Q: What does HSEsol give for PdPtBr₆ (No. 148)?
A: The unit cell volume (hexagonal axes) is 585.4 Å³ and the number of atoms in the cell is 24.

Task: estimate the PET-OMat-S (machine-learned potential) result for Co₂Ag₂SiGe₃ (No. 6).
Answer: volume of the conventional unit cell 124.7 Å³ and number of formula units Z 1

Q: What does vdW-DF give for SnSiO4 (C2)?
A: The cell volume is 413.2 Å³ and the number of formula units Z is 4.

Q: What does PBE give for CaCu₂O₂ (No. 141)?
A: The unit cell volume is 270.9 Å³ and the number of formula units Z is 4.

Task: estimate the PBEsol result for VHf2NbO8 (Cmm2).
Answer: conventional cell volume (24 atoms) 278.5 Å³

Q: What does r²SCAN give for chalcopyrite LiGaTe₂?
A: The unit cell volume is 482.2 Å³ and the number of formula units Z is 4.

Q: What does r2SCANh give for WHfMoO6 (P1) (remark: not the ground state)?
A: The unit cell volume is 162.5 Å³ and the number of atoms in the cell is 9.

Task: estimate the PBE result for Na3VS4 (P-421c).
Answer: cell volume V (Z = 2) 360.6 Å³

Task: estimate the PET-OMat-S (machine-learned potential) result for GeSn₅N₈ (No. 82).
Answer: unit cell volume 411.5 Å³ and number of atoms in the cell 28

Q: What does r²SCAN give for VSi2C3 (P3m1)?
A: The unit cell volume is 64.70 Å³, the number of formula units Z is 1 and the volume per atom is 10.78 Å³.

Q: What does r²SCAN give for B₄P₂NSb (No. 115)?
A: The conventional cell volume is 92.55 Å³, the number of formula units Z is 1 and the volume per atom is 11.57 Å³.

Task: estimate the PBEsol result for Zn₄CdIn₃Ga₄ (No. 107).
Answer: volume of the unit cell (Z = 2) 454.7 Å³

Task: estimate the SCAN+rVV10 result for MgGaAlSe₃Te (No. 1) (remark: doubtful: the cell isn't fully relaxed).
Answer: cell volume V (7 atoms) 187.5 Å³ and volume per atom 26.79 Å³

Q: What does PBE give for ZnBi₂O₆ (No. 136)?
A: The volume of the conventional unit cell (Z = 2) is 242.3 Å³.

Q: What does PET-MAD-S 1.6+D3(BJ) (machine-learned potential) give for Na₂LiTlI₄ (No. 65)?
A: The volume of the unit cell (16 atoms) is 527.1 Å³.

Q: What does N12 give for Sr₂Sn₃O₈ (No. 12)?
A: The volume of the unit cell is 384.9 Å³ and the number of atoms in the cell is 26.

Q: What does r2SCAN+rVV10 give for La3ZnSn2 (Pnma)?
A: The volume of the unit cell is 731.3 Å³ and the number of formula units Z is 4.

Task: estimate the HSEsol result for delafossite LaCuO₂.
Answer: cell volume (hexagonal axes, Z = 3) 211.4 Å³ and volume per atom 17.62 Å³

Q: What does r²SCAN give for Pb₂B₂O₅ (No. 1)?
A: The unit cell volume (Z = 3) is 365.0 Å³ and the volume per atom is 13.52 Å³.

Q: What does r²SCAN give for Pd₄AuSnAs₂ (No. 71) (remark: doubtful: it relaxed to a cell whose proportions differ from the given one's by over 8%)?
A: The unit cell volume is 277.5 Å³, the number of formula units Z is 2 and the volume per atom is 17.34 Å³.

Q: What does LDA give for Au₂Cu (No. 164)?
A: The cell volume (3 atoms) is 45.06 Å³ and the volume per atom is 15.02 Å³.

Q: What does r²SCAN give for V₅B₂As (No. 140)?
A: The cell volume is 358.7 Å³, the number of formula units Z is 4 and the volume per atom is 11.21 Å³.

Q: What does r2SCAN+rVV10 give for Sc₂F₃Cl₃ (No. 187)?
A: The unit cell volume is 125.2 Å³, the number of formula units Z is 1 and the volume per atom is 15.65 Å³.

Task: estimate the r²SCAN result for Mg₂GeO₄ (No. 227).
Answer: conventional cell volume (56 atoms) 560.6 Å³

Task: estimate the SCAN result for pyrite-type OsS₂.
Answer: volume of the conventional unit cell 177.1 Å³, number of formula units Z 4 and volume per atom 14.76 Å³

Q: What does HSE06 give for MgYGaGe2 (P3m1)?
A: The volume of the unit cell is 108.9 Å³, the number of formula units Z is 1 and the volume per atom is 21.78 Å³.

Q: What does PBEsol give for K3Ca2F7 (I4/mmm)?
A: The volume of the conventional unit cell is 426.2 Å³ and the number of formula units Z is 2.

Task: estimate the r2SCANh result for Ba₂Sm₂ZnNiMnFeO₁₀ (No. 115).
Answer: volume of the conventional unit cell (Z = 2) 467.3 Å³

Task: estimate the optB86b-vdW result for Sc₄InGaN₂ (No. 187).
Answer: volume of the conventional unit cell 130.5 Å³, number of formula units Z 1 and volume per atom 16.31 Å³

Task: estimate the r²SCAN result for VMoF₆ (No. 148).
Answer: unit cell volume (hexagonal axes, 24 atoms) 314.9 Å³

Q: What does PBEsol give for HfNbO₄ (No. 119)?
A: The volume of the conventional unit cell is 160.3 Å³, the number of atoms in the cell is 12 and the volume per atom is 13.36 Å³.

Task: estimate the r²SCAN result for TiRh2NiB (P4/mmm).
Answer: cell volume V (Z = 1) 62.76 Å³ and volume per atom 12.55 Å³